First-principles data

crystal & space group & functional & result & lab value \\
\hline
monoclinic V₈C₂N & C2/m & r²SCAN & energy above hull 66 meV/atom; cohesive energy 5.77 eV/atom; states at Fermi level 0.58 per eV per atom; unenhanced Sommerfeld coefficient 15.1 mJ/(mol K²); density 5.93 g/cm³ & - \\
La6InGe2 & Immm & r²SCAN & energy above hull 51 meV/atom; cohesive energy 4.38 eV/atom; states at Fermi level 0.77 per eV per atom; unenhanced Sommerfeld coefficient 16.29 mJ/(mol K²); density 6.30 g/cm³ & - \\
Ag2MnGaSe4 & I-4 & r2SCAN+rVV10 & energy above hull 54 meV/atom; cohesive energy 3.43 eV/atom; states at Fermi level 0.40 per eV per atom; unenhanced Sommerfeld coefficient 7.60 mJ/(mol K²); density 5.54 g/cm³ & - \\
Ni2Cu & Cmcm & r²SCAN & energy above hull 60 meV/atom; cohesive energy 4.34 eV/atom; states at Fermi level 1.21 per eV per atom; unenhanced Sommerfeld coefficient 8.55 mJ/(mol K²); density 9.29 g/cm³ & - \\
filled skutterudite PrFe₄P₁₂ & - & r²SCAN & energy above hull 16 meV/atom; states at Fermi level 0.37 per eV per atom; unenhanced Sommerfeld coefficient 15.0 mJ/(mol K²); density 5.16 g/cm³ & Sommerfeld coefficient 1200 mJ/(mol K²) (filled skutterudite, Cel/T in 6 T field, approximate) \\
orthorhombic lanthanum rhodium phosphide La₃Rh₇P₂ & Cmmm & r²SCAN & energy above hull 0.0 meV/atom; cohesive energy 5.71 eV/atom; states at Fermi level 0.45 per eV per atom; unenhanced Sommerfeld coefficient 12.8 mJ/(mol K²); density 9.20 g/cm³ & - \\
HgCdTeSe & R3m & r2SCAN+rVV10 & energy above hull 41 meV/atom; cohesive energy 2.22 eV/atom; states at Fermi level 0.003 per eV per atom; unenhanced Sommerfeld coefficient 0.024 mJ/(mol K²); density 6.83 g/cm³; formation energy with spin-orbit coupling -0.411 eV/atom & - \\
tetragonal Nb₂W₃ intermetallic & I4/mmm & r²SCAN & energy above hull 8 meV/atom; cohesive energy 7.41 eV/atom; states at Fermi level 0.47 per eV per atom; unenhanced Sommerfeld coefficient 5.55 mJ/(mol K²); density 14.72 g/cm³; formation energy with spin-orbit coupling -0.039 eV/atom & - \\